Computed values

Crystal & Space group & Theory & Result \\
\hline
HgZn5Te6 & P3m1 & PET-MAD-S 1.6+D3(BJ) (machine-learned potential) & G$_{VRH}$ 21.76 GPa; isotropic Young's modulus in the Voigt–Reuss–Hill (VRH) scheme 56.67 GPa; C11 77.51 GPa; C12 34.81 GPa; C13 28.23 GPa; C33 92.94 GPa \\
TiNbC$_{2}$ & P$\bar{6}$m2 & MACE-MPA-0 (machine-learned potential) & G$_{VRH}$ 92.46 GPa; isotropic Young's modulus in the Voigt–Reuss–Hill (VRH) scheme 243.6 GPa; C11 313.7 GPa; C12 224.4 GPa; C13 103.8 GPa; C33 515.7 GPa \\
LiLaRhSb & F-43m & DFT (PBEsol) & G$_{VRH}$ 43.95 GPa; isotropic Young's modulus in the Voigt–Reuss–Hill (VRH) scheme 114.5 GPa; C11 159.6 GPa; C12 65.11 GPa; C44 41.88 GPa \\
Zn2Al7 & P-31m & PET-OMat-S (machine-learned potential) & G$_{VRH}$ 18.26 GPa; isotropic Young's modulus in the Voigt–Reuss–Hill (VRH) scheme 50.60 GPa; C11 96.31 GPa; C12 58.31 GPa; C13 63.86 GPa; C33 99.00 GPa \\